Computed values

1. As1 B7 N6 (space group R3m): r2SCAN unit-cell volume (hexagonal axes) 308.6 Å³, number of atoms in the cell 42, volume per atom 7.348 Å³
2. Al2 In1 Ir4 Sn3 (space group Pm): PBEsol unit-cell volume (Z = 1) 180.2 Å³
3. Ga1 H1 O2 (space group I4₁md): r2SCAN unit-cell volume (Z = 8) 297.9 Å³, volume per atom 9.310 Å³
4. Ba1 Cu1 F7 In1 (space group C2/c): r2SCAN+U unit-cell volume 567.6 Å³, number of atoms in the cell 40
5. Ca3 Pb4 Pr2 (space group P2₁/c): r2SCAN unit-cell volume 569.2 Å³, number of atoms in the cell 18
6. Al3 Ga1 In1 N7 Y2 (space group Cm): HSE06 unit-cell volume 366.9 Å³, number of atoms in the cell 28, volume per atom 13.10 Å³
7. Se2 Si1 (space group P6₂22): PBE+D3(BJ) unit-cell volume (9 atoms) 287.2 Å³
8. Al2 Sb2 Sc1 V1 (space group F222): PET-OMat-S (machine-learned potential) unit-cell volume (Z = 4) 468.9 Å³
9. O4 Si2 Zr3 (space group I4/mmm): PBE unit-cell volume 249.3 Å³, number of formula units Z 2, volume per atom 13.85 Å³
10. Mg4 S1 Te3 (space group I4̄2m): HSE06+D3 unit-cell volume (16 atoms) 465.1 Å³, volume per atom 29.07 Å³
11. B1 Cu1 Hg1 S4 Zn1 (space group I4̄): LDA unit-cell volume 272.4 Å³, number of formula units Z 2
12. Cu1 Pt1 W1 Zn1 (space group F4̄3m): PET-OMAD-S (machine-learned potential) unit-cell volume (16 atoms) 224.8 Å³, volume per atom 14.05 Å³